Simulation summary

[r2SCAN] In₄Rh₅Fe (P4/mmm, #123): atomic volume = 16 Å³/atom
[r2SCAN] Cu₃SrS₃ (P6₃/m, #176): wavelength of the reflectance dip = 630 nm, reflectance R(λ_dip) = 10 %
[r2SCAN] Rh₄MgLa₂P₃ (P-4m2, #115): average imaginary part of the interband relative permittivity (800–2500 nm) = 29
[r2SCAN+rVV10] C₁₈H₂₈MnN₆O₂S₂ (P-1, #2): electron effective mass m* = 5.30 mₑ
[r2SCAN] Ag2HgSiO4 (Fmm2), (010) surface: E_vac − E_VBM = 6.2 eV
[r2SCAN + spin-orbit coupling] B1 silver(I) bromide, hole transport (remark: The undoped crystal's own electrons and holes change the coefficient by 10 μV/K or more up to 10¹⁸ per cm³ at 900 K, and the second set's often at heavier doping and lower temperature too. Those values hang on the gap, and on giving electrons and holes the same relaxation time. r2SCAN usually makes a gap too narrow. HSE06 gives these bands a gap of 1.92 eV): Seebeck coefficient S at T = 300 K and doping concentration 1e+18 cm⁻³ = 632 uV/K, Seebeck coefficient S at T = 300 K and doping concentration 1e+19 cm⁻³ = 437 uV/K, Seebeck coefficient S at T = 300 K and doping concentration 1e+20 cm⁻³ = 260 uV/K, Seebeck coefficient S at T = 300 K and doping concentration 1e+21 cm⁻³ = 137 uV/K
[r2SCAN] Ru₂SrO₈ (R-3, #148): C15 = 1.3 GPa
[r2SCAN] SnYCa₂O (P4/mmm, #123): n(O 2p) per atom summed over filled states = 5.2, occupied O 2p band centre relative to EF = -6.18 eV